First-principles data

| Formula | Space group | System | Functional | Remark | Result |
|---|---|---|---|---|---|
| scandium aluminate (ScAlO₃) | P6₃cm | - | r2SCANh | - | net moment 0.00 μB per atom |
| ZnVSF₅(010) | P1̄ | terminated by a half-occupied layer of V, with 3 F beneath | r2SCAN meta-GGA | - | moment within spheres of topmost atoms (V) 1.24 μB |
| tin selenohypodiphosphate (Sn₂P₂Se₆) | R3̄ | temperature: 600, bands: hse06, carriers: holes, doping: 19 | perturbation theory (r2SCAN) | - | electronic permittivity, as AMSET was given it 9.7 |
| TiNiGe | Pnma | electrons | HSE06 + SOC | - | Seebeck coefficient at 900 K (doping 1e+18 per cm³) -22 μV/K; Seebeck coefficient at 900 K (doping 1e+19 per cm³) -23 μV/K; Seebeck coefficient at 900 K (doping 1e+20 per cm³) -30 μV/K; Seebeck coefficient at 900 K (doping 1e+21 per cm³) -67 μV/K |
| Y₂GaSn | Amm2 | - | r2SCAN meta-GGA | - | unscreened plasma energy of free electrons 3.38 eV; least unscreened plasma energy over polarisations 2.00 eV; lowest plasmon 13.52 eV; sunlight absorbed by an opaque piece 53 %; daylight through a 10 nm film 31 %; width of hyperbolic range 0.00 eV |
| Rb₆AtCl₅ | C2/m | - | r2SCAN+rVV10 | - | energy above hull 26 meV/atom; density 3.30 g/cm³; formation energy with spin-orbit coupling -2.108 eV/atom |
| orthorhombic Ca₂Ga₂O₅(010) covered by cubic BeSe(110) | - | - | r2SCAN+rVV10 | - | work of separation 1.71 J/m²; shortest distance across 1.50 Å; interface dipole 1.07 eV |
| CdBiAsO₅ | P1̄ | (001) in-plane biaxial strain of -1.5% | r2SCAN meta-GGA | - | volume 14.3 Å³ per atom |
| Ba3Al2S6 | C2/c | electrons | HSE06 + SOC | - | highest power factor over relaxation time (300 K) 7.7 ×10¹⁰ W/(m K² s); highest power factor over relaxation time (600 K) 14 ×10¹⁰ W/(m K² s); highest power factor over relaxation time (900 K) 18 ×10¹⁰ W/(m K² s) |
| Ti₄C₂AsS | P6̄m2 | - | r2SCAN meta-GGA | - | states at the Fermi level 0.41 per eV per atom |
| Ba₂SnAs₂ | P4/mbm | - | r2SCAN+rVV10 | - | field gradient Vzz (As) -23.5 ×10²¹ V/m²; field gradient's asymmetry (As) 0.80; quadrupole coupling size (As) 176 MHz; highest NQR line (As) 97.2 MHz |
| CaN₂Cl₂ | C2/m | - | rVV10 | - | lowest optical phonon at the zone centre (negative if imaginary) 34.96 cm⁻¹ |
| RbK₂YI₆ | R3 | - | r2SCAN+rVV10 | - | field gradient Vzz (Rb) 1.23 ×10²¹ V/m²; field gradient's asymmetry (Rb) 0.00; quadrupole coupling size (Rb) 3.97 MHz; highest NQR line (Rb) 1.99 MHz; field gradient Vzz (Y) -0.34 ×10²¹ V/m²; field gradient's asymmetry (Y) 0.00 |
| Ca2Co3Cd | R-3m | spins up-up-down | DFT (PBEsol) | doubtful | density of states within about 0.2 eV of the Fermi level 1.179 states/eV per atom; spin polarisation near the Fermi level -17.92 %; largest spin moment on one atom 1.173 μB |
| Na₂InAlS₄ | I4̄ | - | r2SCAN+rVV10 | - | shear modulus 10.4 GPa; Young's modulus 28.3 GPa; Poisson ratio 0.36; density 2.75 g/cm³; hydrostatic bulk modulus 27.3 GPa; universal anisotropy index 7.2 |
| MgRh | C2/m | - | r2SCAN meta-GGA | - | field gradient Vzz (Mg) -1.17 ×10²¹ V/m²; field gradient's asymmetry (Mg) 0.21; quadrupole coupling size (Mg) 5.63 MHz; highest NQR line (Mg) 1.68 MHz; field gradient Vzz (Rh) 2.99 ×10²¹ V/m²; field gradient's asymmetry (Rh) 0.39 |
| MoPd6Cu | P4/mmm | - | r2SCAN meta-GGA | - | mean Bader basin volume (Mo) 13.1 Å³; mean Bader basin volume (Pd) 15.2 Å³; mean Bader basin volume (Cu) 11.7 Å³ |
| CdTeO4 | P2/c | - | the study of doping limits (r2SCAN, against HSE06's band edges) | - | n-type doping limit below the conduction-band bottom -1.01 eV; p-type doping limit above the valence-band top 1.33 eV; lower doping limit -1.01 eV |
| Sc3ZnO | Cmcm | - | r2SCAN meta-GGA | - | electron phonon coupling lambda 0.22; three lowest branches share of lambda 27 %; superconducting temperature 0.00 K; superconducting temperature anisotropic 0.00 K; Sommerfeld coefficient with phonon enhancement 5.9 mJ/(K² mol of formula units); states of both spins at Fermi level 0.41 per eV per atom |
| WCrIr₂ | Pmm2 | - | r2SCAN meta-GGA | - | net moment 0.00 μB per atom |
| Mg₇Ag | Fm3̄m | - | r2SCAN meta-GGA | - | mean Bader charge (Mg) 0.34 e; mean Bader charge (Ag) -2.38 e |
| gadolinium disulfide (GdS₂) | P2₁/c | at a temperature of 600 K | r2SCAN meta-GGA | - | median free path (heat carriers) 9.3 nm; median speed (heat carriers) 2.4 km/s; median lifetime (heat carriers) 3.8 ps |
| laurionite-type strontium hydroxide iodide | - | - | r2SCAN meta-GGA | - | electron Frohlich coupling 2.62; electron polaron binding 67 meV; electron polaron mass 0.54 m_e; hole Frohlich coupling 5.70; mean longitudinal polar phonon 25 meV |
| Sc₃SiN | P4/mbm | - | PET-OMAD-S (machine-learned potential) | - | bulk modulus 119 GPa |
| Cu2MgSiSe2S2 | Fmm2 | - | r2SCAN meta-GGA | - | distance to the next valence band 0.00 eV |
| BaPt2S4 | P21/m | - | r2SCAN meta-GGA | - | electron density of states mass 1.5 m_e; effective density of conduction states at 300 K 4.7e+19 per cm³; distance to the next conduction band 0.48 eV; hole mass 1.5 m_e; hole density of states mass 4.3 m_e; effective density of valence states at 300 K 2.2e+20 per cm³ |
| K₃Dy₃US₈ | R3̄m | - | r2SCAN+rVV10 | 4f levels left out | energy above hull 16 meV/atom; density 4.48 g/cm³; net moment without 4f moments 0.00 μB per formula unit |
| SnHSe₂ | Pm | - | r2SCAN+rVV10 | - | energy of formation -0.20 eV per atom |
| Rb₂TcI₆ | Fm3̄m | - | r2SCAN+rVV10 | - | largest spin moment within a sphere 2.35 μB |
| Hf₂Pd₃In | Cmmm | - | r2SCAN meta-GGA | - | mean Bader basin volume (Hf) 13.6 Å³; mean Bader basin volume (Pd) 20.9 Å³; mean Bader basin volume (In) 19.0 Å³ |
| Y₂Ni₃RuGe₄ | P4̄m2 | - | r2SCAN meta-GGA | - | permittivity at 633 nm (ε1) -1.0; permittivity at 633 nm (ε2) 14 |
| Fe₂SbSe₃ | Pm | - | r2SCAN meta-GGA | - | nearest neighbours (Fe–Se) 2.38 Å; nearest neighbours (Sb–Se) 2.64 Å |